monoclinic Cd₃HgZn₂Te₃Se₃ in Cm, monoclinic; Stillinger-Weber (force field); volume of the conventional unit cell 694.2 Å³; number of formula units Z 2; volume per atom 28.93 Å³
trigonal Ga₂TeS in P3̄m1, trigonal; HSE06+D3; unit cell volume 207.7 Å³; number of formula units Z 2
orthorhombic BiSc₃S₆ in Pnma, orthorhombic; DFT-r2SCAN; cell volume V 1781 Å³; number of formula units Z 8; volume per atom 22.26 Å³
Sn4GeTe5 in I4; DFT-HSE06; cell volume V 628.0 Å³; number of atoms in the cell 20
gamma′-Ni₃Al in Pm3̄m, cubic; DFT-HSE06; volume of the unit cell (Z = 1) 44.44 Å³; volume per atom 11.11 Å³
orthorhombic Pt₅Ni in Amm2, orthorhombic; PET-OMat-S (machine-learned potential); unit cell volume (12 atoms) 180.2 Å³
cubic Au₃Al in Pm3̄m, cubic; EAM (force field); unit cell volume 67.85 Å³; number of formula units Z 1; volume per atom 16.96 Å³
monoclinic BaTa₂Se₅S in Cm, monoclinic; DFT-r2SCAN; volume of the conventional unit cell 543.0 Å³; number of formula units Z 2; volume per atom 30.17 Å³
Hf3Si in Cmcm; SevenNet-0 (machine-learned potential); unit cell volume 312.9 Å³; number of atoms in the cell 16
rhombohedral In₂Ga₅P₇ in R3m, rhombohedral; PET-OMAD-S+D3(BJ) (machine-learned potential); unit-cell volume (hexagonal axes, Z = 3) 881.3 Å³
orthorhombic SrAg₂Sn₂ in Pmmn, orthorhombic; r²SCAN+SOC; conventional cell volume 254.7 Å³; number of formula units Z 2
Sr2Mg2NiF10 in C2/m; PBE+U; unit-cell volume 766.2 Å³; number of formula units Z 4; volume per atom 12.77 Å³